Calculated properties

Formula	Symmetry	Method	Result
Ti₄N₃	Cmmm, #65	r2SCAN meta-GGA	ε_2 at 3 eV excluding the intraband (Drude) term 9.6; ε_2 at 5 eV excluding the intraband (Drude) term 6.5
AuBaP	Cmcm, #63	r2SCAN+rVV10	ε_2 at 3 eV excluding the intraband (Drude) term 14; ε_2 at 5 eV excluding the intraband (Drude) term 8.1
Zn₂Pd₄Ti₃	C2/m, #12	r2SCAN meta-GGA	ε_2 at 3 eV excluding the intraband (Drude) term 16; ε_2 at 5 eV excluding the intraband (Drude) term 9.2
Pd₂CaSiAs	I4mm, #107	r2SCAN meta-GGA	ε_2 at 0.5 eV excluding the intraband (Drude) term 32; ε_2 at 0.75 eV excluding the intraband (Drude) term 21; ε_2 at 1 eV excluding the intraband (Drude) term 19; ε_2 at 1.25 eV excluding the intraband (Drude) term 19; ε_2 at 1.5 eV excluding the intraband (Drude) term 17; ε_2 at 2 eV excluding the intraband (Drude) term 13
Sn₄AgMg₅	P4/mmm, #123	r2SCAN meta-GGA	ε_2 at 3 eV excluding the intraband (Drude) term 8.1; ε_2 at 5 eV excluding the intraband (Drude) term 2.3
YPS	P4/nmm, #129	r2SCAN meta-GGA	ε_2 at 0.5 eV excluding the intraband (Drude) term 1.3; ε_2 at 0.75 eV excluding the intraband (Drude) term 2.5; ε_2 at 1 eV excluding the intraband (Drude) term 1.7; ε_2 at 1.25 eV excluding the intraband (Drude) term 1.2; ε_2 at 1.5 eV excluding the intraband (Drude) term 15; ε_2 at 2 eV excluding the intraband (Drude) term 5.2
Ni₃ScP₂	C2/m, #12	r2SCAN meta-GGA	ε_2 at 3 eV excluding the intraband (Drude) term 12; ε_2 at 5 eV excluding the intraband (Drude) term 7.7
Al₃Au₂Ba₃	Cmcm, #63	r2SCAN meta-GGA	ε_2 at 3 eV excluding the intraband (Drude) term 9.5; ε_2 at 5 eV excluding the intraband (Drude) term 4.6
Pd₅LaSi₂	Immm, #71	r2SCAN meta-GGA	ε_2 at 3 eV excluding the intraband (Drude) term 11; ε_2 at 5 eV excluding the intraband (Drude) term 6.3
ErAlGe	Cmcm	r2SCAN meta-GGA	ε_2 at 0.5 eV excluding the intraband (Drude) term 21; ε_2 at 0.75 eV excluding the intraband (Drude) term 20; ε_2 at 1 eV excluding the intraband (Drude) term 29; ε_2 at 1.25 eV excluding the intraband (Drude) term 25; ε_2 at 1.5 eV excluding the intraband (Drude) term 21; ε_2 at 2 eV excluding the intraband (Drude) term 23
Al₄YLa₃	P4/mmm, #123	r2SCAN meta-GGA	ε_2 at 0.5 eV excluding the intraband (Drude) term 13; ε_2 at 0.75 eV excluding the intraband (Drude) term 26; ε_2 at 1 eV excluding the intraband (Drude) term 40; ε_2 at 1.25 eV excluding the intraband (Drude) term 44; ε_2 at 1.5 eV excluding the intraband (Drude) term 42; ε_2 at 2 eV excluding the intraband (Drude) term 25
PbZnYb	P6₃mc, #186	r2SCAN meta-GGA	ε_2 at 0.5 eV excluding the intraband (Drude) term 31; ε_2 at 0.75 eV excluding the intraband (Drude) term 31; ε_2 at 1 eV excluding the intraband (Drude) term 21; ε_2 at 1.25 eV excluding the intraband (Drude) term 23; ε_2 at 1.5 eV excluding the intraband (Drude) term 20; ε_2 at 2 eV excluding the intraband (Drude) term 27
Bi₅S₇	C2/m, #12	r2SCAN+rVV10	ε_2 at 0.5 eV excluding the intraband (Drude) term 21; ε_2 at 0.75 eV excluding the intraband (Drude) term 14; ε_2 at 1 eV excluding the intraband (Drude) term 8.5; ε_2 at 1.25 eV excluding the intraband (Drude) term 3.4; ε_2 at 1.5 eV excluding the intraband (Drude) term 1.9; ε_2 at 2 eV excluding the intraband (Drude) term 5.2
L12 titanium trialuminide	Pm3̄m, #221	r2SCAN meta-GGA	ε_2 at 0.5 eV excluding the intraband (Drude) term 59; ε_2 at 0.75 eV excluding the intraband (Drude) term 31; ε_2 at 1 eV excluding the intraband (Drude) term 21; ε_2 at 1.25 eV excluding the intraband (Drude) term 14; ε_2 at 1.5 eV excluding the intraband (Drude) term 12; ε_2 at 2 eV excluding the intraband (Drude) term 16
Zn₂Ni₆Ca₃	Im3̄m, #229	r2SCAN meta-GGA	ε_2 at 3 eV excluding the intraband (Drude) term 10; ε_2 at 5 eV excluding the intraband (Drude) term 3.9
Ta4CrRu3	P4/mmm	r2SCAN meta-GGA	ε_2 at 3 eV excluding the intraband (Drude) term 22; ε_2 at 5 eV excluding the intraband (Drude) term 14
GaRuSc₂	P4/mmm, #123	r2SCAN meta-GGA	ε_2 at 0.5 eV excluding the intraband (Drude) term 27; ε_2 at 0.75 eV excluding the intraband (Drude) term 22; ε_2 at 1 eV excluding the intraband (Drude) term 23; ε_2 at 1.25 eV excluding the intraband (Drude) term 27; ε_2 at 1.5 eV excluding the intraband (Drude) term 24; ε_2 at 2 eV excluding the intraband (Drude) term 17
AuCo₄Zr	F4̄3m, #216	r2SCAN meta-GGA	ε_2 at 3 eV excluding the intraband (Drude) term 17; ε_2 at 5 eV excluding the intraband (Drude) term 9.5
In₈Au₂Ir₃	Cmmm, #65	r2SCAN meta-GGA	ε_2 at 3 eV excluding the intraband (Drude) term 13; ε_2 at 5 eV excluding the intraband (Drude) term 7.7
In₅AgZr₆	Cmmm, #65	r2SCAN meta-GGA	ε_2 at 0.5 eV excluding the intraband (Drude) term 57; ε_2 at 0.75 eV excluding the intraband (Drude) term 33; ε_2 at 1 eV excluding the intraband (Drude) term 27; ε_2 at 1.25 eV excluding the intraband (Drude) term 19; ε_2 at 1.5 eV excluding the intraband (Drude) term 17; ε_2 at 2 eV excluding the intraband (Drude) term 14
Al₃Au₂Y₂	C2/m, #12	r2SCAN meta-GGA	ε_2 at 3 eV excluding the intraband (Drude) term 9.9; ε_2 at 5 eV excluding the intraband (Drude) term 7.6
AuEuSb	P6₃/mmc, #194	r2SCAN+rVV10	ε_2 at 0.5 eV excluding the intraband (Drude) term 24; ε_2 at 0.75 eV excluding the intraband (Drude) term 20; ε_2 at 1 eV excluding the intraband (Drude) term 12; ε_2 at 1.25 eV excluding the intraband (Drude) term 8.2; ε_2 at 1.5 eV excluding the intraband (Drude) term 8.0; ε_2 at 2 eV excluding the intraband (Drude) term 23
LaCa₂SiN	P4/mmm, #123	r2SCAN meta-GGA	ε_2 at 3 eV excluding the intraband (Drude) term 12; ε_2 at 5 eV excluding the intraband (Drude) term 7.0
AlInSr	Pnma, #62	r2SCAN meta-GGA	ε_2 at 0.5 eV excluding the intraband (Drude) term 22; ε_2 at 0.75 eV excluding the intraband (Drude) term 23; ε_2 at 1 eV excluding the intraband (Drude) term 28; ε_2 at 1.25 eV excluding the intraband (Drude) term 27; ε_2 at 1.5 eV excluding the intraband (Drude) term 26; ε_2 at 2 eV excluding the intraband (Drude) term 31